Simulation summary

| compound | symmetry | lab value | theory | formation energy per atom [eV per atom] |
|---|---|---|---|---|
| mercury selenide | I41/acd, tetragonal | HgSe (sphalerite, F-43m): formation enthalpy = -58.6 kJ/mol | r2SCAN+rVV10 | -0.19 |